DFT results

crystal	symmetry	method	remark	net moment [μB/formula unit]
tetragonal MnCo2Pt3Ni2	#99	PBEsol	another spin order may be lower	6.37
hexagonal RuNb3S6	#182	r2SCAN	-	0.00
tetragonal AcSi2	#141	r2SCAN	-	0.00
rhombohedral Cd2FeSbO6	#146	r²SCAN+U	-	0.00
orthorhombic ScNb3C4	#65	r2SCAN	-	0.00
tetragonal LaAuBi2	#129	r²SCAN+rVV10	-	0.00
orthorhombic ScInSe3	#36	r²SCAN+rVV10	-	0.00
Co2NbGa	P63/mmc	r2SCAN	-	0.00
Ba2AcNpO6	P21/c	r2SCAN	-	0.00
Ti2AlN	P63/mmc	r2SCAN	-	0.00
orthorhombic NiPt2	#62	r2SCAN	-	1.63
orthorhombic lanthanum titanium trioxide	#62	r2SCAN	-	0.00
Hf5Au4Al	P4/n	PBE	-	0.00
trirutile nickel tantalate	-	r²SCAN+rVV10	other calculations of this phase find no net moment	2.00
LiNi5CoO8	P-1	r2SCAN	the magnetic order is undecided	0.00
rhombohedral ZrMnZn3Hg	#160	AM05	another spin order may be lower	1.19
Ba3Sn3N4	P4/nmm	r2SCAN	the magnetic order is undecided	0.62
rhombohedral Cu2FeAlRh2O7	#160	r²SCAN+U+rVV10	the magnetic order is undecided	0.00
Y2MgS4	Cmmm	r²SCAN+rVV10	-	0.00
Si2S3	P-31m	r2SCAN	-	0.00
BeGa2O4	Pnma	HSE06	-	0.00
tetragonal Fe2Pt3Pd3	#115	r2SCAN	another spin order may be lower	9.43
tetragonal BaMn2PN	#107	r2SCAN	-	0.00
trigonal NaCrVCl6	#163	r²SCAN+U	-	6.00
monoclinic calcium monoaluminate	#14	HSE06	-	0.00
monoclinic TlMoBr4	#5	rev-vdW-DF2	-	0.00
tetragonal YMn4In4Al4	#139	r2SCAN	-	13.20
LuPdGa2	Cmcm	PBEsol	-	0.00
L12 FePd3	Pm-3m	revPBE	-	4.33
wurtzite ZnS	P63mc	PBE	-	0.00
orthorhombic Mn3Se2S	#63	r²SCAN+rVV10	-	0.00
tetragonal MgPaF6	#87	r2SCAN	-	1.00